RbCuO2 (Cmcm) was studied in r²SCAN+rVV10, where its unit cell volume equals 302.2 Å³ and its number of atoms in the cell equals 16. Within PET-OMat-S (machine-learned potential), Hf3V3Al6C10 (P-3m1) is found to have a unit cell volume (22 atoms) of 243.4 Å³ and a volume per atom of 11.07 Å³. Within DFT (r2SCAN), Zr2GeN4 (Pmma) is found to have a unit cell volume (Z = 2) of 174.4 Å³. NiAg4Cu2 (I4/mmm) was studied in DFT-PBEsol, where its unit cell volume (14 atoms) equals 214.9 Å³. Within r²SCAN+D4, Hg3BiSe4Br (P63mc, No. 186) is found to have a unit cell volume (Z = 2) of 516.8 Å³ and a volume per atom of 28.71 Å³. Within DFT (LDA), YSiO (R-3m) is found to have a unit cell volume (hexagonal axes, 18 atoms) of 294.3 Å³ and a volume per atom of 16.35 Å³. Sc2MgO (R3m, No. 160) was studied in MACE-MPA-0 (machine-learned potential), where its unit cell volume (hexagonal axes, 12 atoms) equals 207.1 Å³. trifluoroarsine (Pna21, No. 33) was studied in DFT (r2SCAN), where its unit cell volume (16 atoms) equals 268.8 Å³ and its volume per atom equals 16.80 Å³. InPt6Mn (Fm-3m, No. 225) was studied in DFT (r2SCAN), where its unit cell volume (Z = 4) equals 500.2 Å³. Within PW91, MoW (Cmmm, No. 65) is found to have a unit cell volume of 63.84 Å³, a number of formula units Z of 2 and a volume per atom of 15.96 Å³. WTiN2 (P-6m2, No. 187) was studied in DFT-PBE, where its unit cell volume equals 40.09 Å³ and its number of atoms in the cell equals 4. gallium bismide (Fm-3m, No. 225) was studied in DFT (r2SCAN), where its unit cell volume (8 atoms) equals 208.8 Å³ and its volume per atom equals 26.10 Å³. Ba2GeC3H2 (R-3m, No. 166) was studied in DFT (r2SCAN), where its unit cell volume (hexagonal axes) equals 872.2 Å³ and its number of formula units Z equals 6. SnTa2O6 (C2/m, No. 12) was studied in DFT (r2SCAN), where its unit cell volume (Z = 2) equals 261.6 Å³ and its volume per atom equals 14.53 Å³. MnCoNaRbSe3 (P212121, No. 19) was studied in hybrid DFT (HSE06), where its unit cell volume (Z = 4) equals 770.8 Å³. Within OFR2, h-BN-type zinc monoxide is found to have a unit cell volume of 45.40 Å³, a number of atoms in the cell of 4 and a volume per atom of 11.35 Å³.